Computed values

Ca₃CeTh₂P₆ in #12 was studied in r2SCAN+rVV10, where its calculated band gap equals 0.8 eV.
InGa₅BAs₇ in #160 was studied in DFT (PBEsol), where its lowest optical phonon frequency at Γ (imaginary shown as negative) equals 32.32 1/cm.
Ni₅AlSi in #123 was studied in r2SCAN meta-GGA, where its bulk modulus equals 196 GPa.
Within r2SCAN meta-GGA, NaNCO in Cmcm is found to have a lowest optical phonon frequency at Γ (imaginary shown as negative) of 91.14 1/cm, a mean clamped-ion dielectric constant of 2.291 and a long-wavelength refractive index n_∞ averaged over polarisation directions of 1.513.